Simulation summary

Crystal  Space group  Case  Method  Remark  Result
ScIn2AlN4  Pmm2  -  PBEsol  -  formation energy -0.65 eV/atom
InBr2I  P63/mmc  -  PBEsol  -  volume 45.5 Å³/atom
FePd2Ag  P4/mmm  -  r²SCAN  -  volume 15.1 Å³/atom
BaInAsO  Pmc2_1  electrons in the conduction band  r²SCAN with spin–orbit coupling  The undoped crystal's own electrons and holes change the coefficient by 10 μV/K or more up to 10¹⁸ per cm³ at 900 K, and the second set's often at heavier doping and lower temperature too. Those values hang on the gap, and on giving electrons and holes the same relaxation time. r2SCAN usually makes a gap too narrow. HSE06 gives these bands a gap of 1.08 eV  highest power factor over relaxation time (with a coefficient of at least 100 microvolt per K, 900 K) 17 ×10¹⁰ W/(m K² s)